Compound, Symmetry, Functional, Result
GaCrO3, R-3, HSE06, "unit cell volume (hexagonal axes, 30 atoms) 289.2 Å³"
Ag2 Mg1 Se4 Si1, I4̄2m, HSE06, unit cell volume (16 atoms) 405.4 Å³